First-principles data

Ag2WO4 [Pnnm] by DFT (r2SCAN) -> electron effective mass m_e* along the a direction 0.33 m_e, electron m* (∥ b) 2.6 m_e
C7H15NO10Zn [P-1] by r2SCAN+rVV10 -> electron effective mass at 2° from [011] 1.3 m_e, electron effective mass at 18° from [1−11] 30 m_e